trigonal BaSrNi$_3$ (P3m1, no. 156) was studied in r²SCAN+rVV10, where its mean Bader basin volume (Ba) equals 37.9 Å³, its mean Bader basin volume (Sr) equals 38.7 Å³ and its mean Bader basin volume (Ni) equals 17.2 Å³.
Within r²SCAN, Pt2HfSn (Cmcm) is found to have a mean Bader basin volume (Pt) of 22.0 Å³, a mean Bader basin volume (Hf) of 12.6 Å³ and a mean Bader basin volume (Sn) of 18.8 Å³.
Within r²SCAN+rVV10, Ti2SbSe6 (C2/m) is found to have a mean Bader basin volume (Ti) of 9.7 Å³, a mean Bader basin volume (Sb) of 18.6 Å³ and a mean Bader basin volume (Se) of 30.1 Å³.
BiCd(BF4)F6 (P21/c) was studied in r²SCAN, where its mean Bader basin volume (Bi) equals 11.7 Å³, its mean Bader basin volume (Cd) equals 13.2 Å³, its mean Bader basin volume (B) equals 1.0 Å³ and its mean Bader basin volume (F) equals 14.5 Å³.
Within r²SCAN, monoclinic Na$_2$Ti(BO$_3$)$_2$ (C2/m, no. 12) is found to have a mean Bader basin volume (Na) of 8.2 Å³, a mean Bader basin volume (Ti) of 6.7 Å³, a mean Bader basin volume (B) of 1.5 Å³ and a mean Bader basin volume (O) of 14.4 Å³.
Within r²SCAN, orthorhombic RbPtOsO$_6$ (Imma, no. 74) is found to have a mean Bader basin volume (Rb) of 27.4 Å³, a mean Bader basin volume (Pt) of 12.2 Å³, a mean Bader basin volume (Os) of 9.5 Å³ and a mean Bader basin volume (O) of 13.1 Å³.
Within r²SCAN, HfPt6Sb (P4/mmm) is found to have a mean Bader basin volume (Hf) of 11.2 Å³, a mean Bader basin volume (Pt) of 17.4 Å³ and a mean Bader basin volume (Sb) of 15.8 Å³.
Sc2MoMn3 (C2/m) was studied in r²SCAN, where its mean Bader basin volume (Sc) equals 11.9 Å³, its mean Bader basin volume (Mo) equals 23.6 Å³ and its mean Bader basin volume (Mn) equals 18.1 Å³.
Ag2MnCl6 (R-3) was studied in r²SCAN+U+rVV10, where its mean Bader basin volume (Ag) equals 19.8 Å³, its mean Bader basin volume (Mn) equals 8.5 Å³ and its mean Bader basin volume (Cl) equals 24.5 Å³.
KCaLaCl6 (P-31c) was studied in r²SCAN+rVV10, where its mean Bader basin volume (K) equals 21.9 Å³, its mean Bader basin volume (Ca) equals 13.1 Å³, its mean Bader basin volume (La) equals 20.9 Å³ and its mean Bader basin volume (Cl) equals 37.3 Å³.
Within r²SCAN, orthorhombic Sc$_5$Au$_2$Si$_2$ (Cmce, no. 64) is found to have a mean Bader basin volume (Sc) of 11.7 Å³, a mean Bader basin volume (Au) of 33.1 Å³ and a mean Bader basin volume (Si) of 27.0 Å³.
cubic Tm$_3$Au$_3$Sb$_4$ (I$\bar{4}$3d, no. 220) was studied in r²SCAN, where its mean Bader basin volume (Tm) equals 16.2 Å³, its mean Bader basin volume (Au) equals 24.9 Å³ and its mean Bader basin volume (Sb) equals 28.2 Å³.
Within r²SCAN, YIrGa5 (P4/mmm) is found to have a mean Bader basin volume (Y) of 14.9 Å³, a mean Bader basin volume (Ir) of 22.7 Å³ and a mean Bader basin volume (Ga) of 17.8 Å³.
Within r²SCAN, hexagonal LaMgZn$_2$ (P6$_3$/mmc, no. 194) is found to have a mean Bader basin volume (La) of 24.6 Å³, a mean Bader basin volume (Mg) of 10.0 Å³ and a mean Bader basin volume (Zn) of 27.6 Å³.
orthorhombic Hf$_3$GeAs$_2$ (Immm, no. 71) was studied in r²SCAN, where its mean Bader basin volume (Hf) equals 14.3 Å³, its mean Bader basin volume (Ge) equals 24.9 Å³ and its mean Bader basin volume (As) equals 25.3 Å³.
Within r²SCAN, monoclinic YAu$_3$Ga$_2$ (C2/m, no. 12) is found to have a mean Bader basin volume (Y) of 15.2 Å³, a mean Bader basin volume (Au) of 22.5 Å³ and a mean Bader basin volume (Ga) of 15.4 Å³.